r2SCAN+rVV10 gives glassy Ta-doped ZrO$_{2}$ (9 cation % Ta) (remark: a learned potential made the glass) a density d of 5.86 g/cm3.
r2SCAN+rVV10 gives MgSb2S4 [Pnma] a ρ$_{calc}$ of 4.14 g/cm3 and a cohesive energy E$_{c}$ of 3.53 eV atom⁻¹.
r2SCAN meta-GGA predicts that Zr$_{4}$O$_{5}$N$_{2}$ [Fmm2, No. 42] has a ρ$_{calc}$ of 5.88 g/cm3, an E$_{hull}$ (compound itself excluded from the hull) of 47 meV per atom and a cohesive energy E$_{c}$ of 7.32 eV atom⁻¹.
HSE06 hybrid DFT gives LaScTa₂O₈ [C2, monoclinic] a ρ$_{calc}$ of 7.508 g/cm3, a mean NN distance of 1.966 Å, a lattice parameter along the a axis of 6.959 Å, a unit-cell parameter b of 11.03 Å, a c-axis lattice parameter of 5.015 Å and a β angle of the conventional unit cell of 129.2 °.
r2SCAN+rVV10 gives glassy Hf-Si-Mg-O (cation ratio Hf:Si:Mg = 57:24:19) (remark: a learned potential made the glass) a volumetric mass density of 6.850 g/cm3, an E-modulus of 119.638 GPa, a cation coordination number (mean) of 5.434, an average bond length of 2.006 Å and an E$_{form}$ of -3.417 eV atom⁻¹.
r2SCAN meta-GGA predicts that Cd2Sc2O5 [P-1] has a ρ$_{calc}$ of 5.62 g/cm3, an E$_{hull}$ (compound itself excluded from the hull) of 69 meV per atom and a cohesive energy E$_{c}$ of 5.34 eV atom⁻¹.
r2SCAN meta-GGA gives AgCoPtO$_{4}$ [Imma, No. 74] a ρ$_{calc}$ of 8.86 g/cm3, an E$_{hull}$ (compound itself excluded from the hull) of 57 meV per atom and a cohesive energy E$_{c}$ of 4.30 eV atom⁻¹.
r2SCAN meta-GGA gives TiMnFe$_{4}$Si$_{2}$ [R-3m, No. 166] a ρ$_{calc}$ of 7.23 g/cm3, an E$_{hull}$ (compound itself excluded from the hull) of 55 meV per atom, a cohesive energy E$_{c}$ of 4.83 eV atom⁻¹ and an electronic DOS g(E$_{F}$) of 0.36 per eV per atom.
a learned potential predicts that glassy Si$_{21.8}$La$_{18.5}$O$_{36.4}$N$_{23.3}$ has a volumetric mass density of 4.745 g/cm3, a number density (ρ$_{N}$) of 69.785 atoms/nm³ and a mean coordination number (CN) of cations of 5.449.
r2SCAN meta-GGA predicts that Be$_{6}$Si$_{5}$O$_{12}$ [I-43m, No. 217] has a ρ$_{calc}$ of 2.83 g/cm3, an E$_{hull}$ (compound itself excluded from the hull) of 50 meV per atom and a cohesive energy E$_{c}$ of 6.19 eV atom⁻¹.
r2SCAN meta-GGA gives Sc₆IrZnO [F4̄3m, cubic] a ρ$_{calc}$ of 5.54 g/cm3, an E$_{hull}$ (compound itself excluded from the hull) of 183 meV per atom, a cohesive energy E$_{c}$ of 4.93 eV atom⁻¹ and an electronic DOS g(E$_{F}$) of 1.08 per eV per atom.
r2SCAN meta-GGA gives CuZn$_{3}$Te$_{4}$ [P-43m, No. 215] (-1% (110) biaxial strain) a ρ$_{calc}$ of 5.867 g/cm3, a mean NN distance of 2.578 Å, a shortest Te nearest-neighbour distance of 2.549 Å, a maximum distance from Te to its first-shell neighbors of 2.629 Å and a (110) out-of-plane strain of 0.935 %.
r2SCAN+rVV10 gives Sr$_{3}$Se$_{2}$S [Cc, No. 9] a ρ$_{calc}$ of 3.18 g/cm3, an E$_{hull}$ (compound itself excluded from the hull) of 377 meV per atom and a cohesive energy E$_{c}$ of 4.43 eV atom⁻¹.
r2SCAN meta-GGA predicts that SrCa(O2)2 [C2] has a ρ$_{calc}$ of 3.83 g/cm3, an E$_{hull}$ (compound itself excluded from the hull) of 18 meV per atom and a cohesive energy E$_{c}$ of 4.65 eV atom⁻¹.
When SiO2 (phase not stated) is measured, the density is 2.65 g/cm³ (crystalline) and the cohesive energy is 445.8 kcal/mol, or 6.444 eV per atom (atomization enthalpy of polymeric solid). r2SCAN meta-GGA predicts that SiO$_{2}$ (silicon dioxide) [C2/m, No. 12] has a ρ$_{calc}$ of 3.27 g/cm3, an E$_{hull}$ (compound itself excluded from the hull) of 238 meV per atom and a cohesive energy E$_{c}$ of 6.23 eV atom⁻¹.
r2SCAN+rVV10 gives amorphous Si65Al18Ti17 oxide (remark: a learned potential made the glass) a volumetric mass density of 2.563 g/cm3, an E-modulus of 76.319 GPa, a cation coordination number (mean) of 4.153, an average bond length of 1.686 Å and an E$_{form}$ of -3.040 eV atom⁻¹.
r2SCAN+U predicts that ZnVO(PO4) [C2/c] has a ρ$_{calc}$ of 4.11 g/cm3.
r2SCAN+rVV10 gives glassy Ge$_{5}$Sb$_{2}$Te$_{3}$ (remark: a learned potential made the glass) a density d of 5.57 g/cm3.
r2SCAN meta-GGA predicts that VMo$_{5}$Sn$_{2}$ [P-4m2, No. 115] has a ρ$_{calc}$ of 9.780 g/cm3, a mean NN distance of 2.603 Å, a lattice parameter along the a axis of 5.088 Å, a c-axis lattice parameter of 5.037 Å and an average of the 12 shortest interatomic distances from the Sn site of 2.835 Å.
r2SCAN meta-GGA gives La2N3H3 [Pnma] a ρ$_{calc}$ of 5.59 g/cm3, an E$_{hull}$ (compound itself excluded from the hull) of -51 meV per atom and a cohesive energy E$_{c}$ of 4.66 eV atom⁻¹.
r2SCAN+rVV10 predicts that glassy germanium-arsenic-selenium (15 at.% Ge, 18 at.% As and 67 at.% Se) (remark: a learned potential made the glass) has a volumetric mass density of 4.287 g/cm3, an E-modulus of 14.224 GPa, an average coordination number of 2.487, an average bond length of 2.398 Å and an E$_{form}$ of -0.112 eV atom⁻¹.
r2SCAN meta-GGA predicts that DyAu2Si2 [I4/mmm] has a ρ$_{calc}$ of 11.13 g/cm3, an E$_{hull}$ (compound itself excluded from the hull) of 7 meV per atom and an electronic DOS g(E$_{F}$) of 0.23 per eV per atom.
r2SCAN meta-GGA gives SrPd$_{3}$Si$_{5}$ [Pmmn, No. 59] a ρ$_{calc}$ of 5.83 g/cm3, a cohesive energy E$_{c}$ of 4.59 eV atom⁻¹ and an electronic DOS g(E$_{F}$) of 0.267 per eV per atom.
r2SCAN meta-GGA gives Co3Sn2 [Pnma] a ρ$_{calc}$ of 9.00 g/cm3.
r2SCAN+rVV10 gives FeCo$_{5}$Ga$_{2}$ [I4/mmm, No. 139] a ρ$_{calc}$ of 8.88 g/cm3, an E$_{hull}$ (compound itself excluded from the hull) of 41 meV per atom, a cohesive energy E$_{c}$ of 4.62 eV atom⁻¹ and an electronic DOS g(E$_{F}$) of 0.38 per eV per atom.
r2SCAN+rVV10 predicts that α-silver gallate [R-3m, No. 166] has a ρ$_{calc}$ of 7.35 g/cm3, an E$_{hull}$ (compound itself excluded from the hull) of -67 meV per atom and a cohesive energy E$_{c}$ of 4.44 eV atom⁻¹.
r2SCAN+rVV10 gives glassy Ta-Nb-Zr-Ga-O (cation ratio Ta:Nb:Zr:Ga = 59:22:10:9) (remark: a learned potential made the glass) a density d of 6.37 g/cm3.
When AlN (2H, P63mc) is measured, the density is 3.26 g/cm³. When AlN (P63mc) is measured, the cohesive energy is 5.76 eV per atom (heats of formation). r2SCAN meta-GGA gives cubic aluminium nitride [F-43m, No. 216] a ρ$_{calc}$ of 3.26 g/cm3 and a cohesive energy E$_{c}$ of 5.80 eV atom⁻¹.
r2SCAN meta-GGA predicts that NbRhSi [Pnma, No. 62] has a ρ$_{calc}$ of 8.47 g/cm3, an E$_{hull}$ (compound itself excluded from the hull) of -151 meV per atom, a cohesive energy E$_{c}$ of 6.43 eV atom⁻¹ and an electronic DOS g(E$_{F}$) of 0.19 per eV per atom.
r2SCAN+rVV10 predicts that glassy La-Hf-Ba-O (cation ratio La:Hf:Ba = 66:22:12) (remark: a learned potential made the glass) has a volumetric mass density of 6.633 g/cm3, an E-modulus of 76.924 GPa, a cation coordination number (mean) of 6.271, an average bond length of 2.414 Å and an E$_{form}$ of -3.628 eV atom⁻¹.
r2SCAN meta-GGA predicts that Rb$_{2}$BaTi$_{2}$O$_{6}$ [I4/mmm, No. 139] has a ρ$_{calc}$ of 4.71 g/cm3, an E$_{hull}$ (compound itself excluded from the hull) of 101 meV per atom and a cohesive energy E$_{c}$ of 5.60 eV atom⁻¹.
r2SCAN+rVV10 gives glassy Sn-Zn-Ge-Si-O (cation ratio Sn:Zn:Ge:Si = 45:23:21:11) (remark: a learned potential made the glass) a density d of 5.32 g/cm3.